HSE06 gives a niobium–hydrogen defect pair (Nb_Ti–H_i) in anatase titanium(IV) oxide in I41/amd, no. 141 a total magnetisation (charge state +2) of 0 μB. HSE06 gives a phosphorus–fluorine defect pair (P_Si–F_i) in zincblende SiGe (ordered alloy) (remark: P_Si–F_i(+2) can rearrange into a lower defect) a total magnetisation (charge state +2) of 0 μB. HSE06 gives a nitrogen–copper defect pair (N_O–Cu_i) in monoclinic hafnium(IV) oxide in P21/c, no. 14 (remark: N_O–Cu_i(+5) may not be converged) a total magnetisation (charge state +5) of 1 μB. HSE06 gives a lanthanum–tungsten defect pair (La_Zr–W_Hf) in HfZrO4 (hafnium zirconate) in Pc, no. 7 (ordered alloy) (remark: some electrons of La_Zr–W_Hf(-5) may be the host's own; La_Zr–W_Hf(-5) may not be converged) a total magnetisation (charge state -5) of 0 μB. HSE06 predicts that B on Ga's site next to Be on Ga's site in zinc-blende GaAs in F-43m has a total magnetisation (charge state -1) of 0 μB. HSE06 predicts that a germanium–nitrogen defect pair (Ge_Si–N_i) in Si (elemental silicon) has a total magnetisation (charge state +1) of 0 μB, a total magnetisation (charge state 0) of 1 μB and a total magnetisation (charge state -1) of 0 μB. HSE06 gives a chlorine–magnesium defect pair (Cl_O–Mg_Ga) in β-gallium sesquioxide a total magnetisation (charge state +1) of 1 μB and a total magnetisation (charge state 0) of 0 μB. HSE06 gives As on Si's site next to interstitial O in alpha-quartz SiO2 in P3221 a total magnetisation (charge state +1) of 0 μB, a total magnetisation (charge state 0) of 1 μB and a total magnetisation (charge state -1) of 0 μB. HSE06 predicts that C on O's site next to Cl on O's site in monoclinic ZrO2 in P21/c (remark: a level of C_O–Cl_O may be missing) has a total magnetisation (charge state +4) of 1 μB, a total magnetisation (charge state +3) of 0 μB, a total magnetisation (charge state -1) of 0 μB and a total magnetisation (charge state -2) of 1 μB. HSE06 predicts that a carbon–carbon defect pair (C_As–C_As) in CuAu-I ordered InGaAs2 in P-4m2, no. 115 (ordered alloy) has a total magnetisation (charge state +2) of 0 μB and a total magnetisation (charge state -2) of 0 μB. HSE06 predicts that a cadmium–cadmium defect pair (Cd_Ga–Cd_Ga) in GaP (gallium monophosphide) has a total magnetisation (charge state -1) of 1 μB and a total magnetisation (charge state -2) of 0 μB. HSE06 predicts that a beryllium–beryllium defect pair (Be_Al–Be_Al) in AlN (aluminium nitride) (remark: the host may rearrange around Be_Al–Be_Al(+1)) has a total magnetisation (charge state +1) of 1 μB.